First-principles data

MPB, on r²SCAN+rVV10 with the gap of HSE06 predicts that HgMo3Se6 [C2/m, monoclinic] has a min. pitch of two adjacent waveguides operating at 1550 nm of 853 nm.

MPB, on r²SCAN with the gap of HSE06 gives LiBeSb [P6_3mc, hexagonal] a min. pitch of two adjacent waveguides operating at 1550 nm of 1007 nm.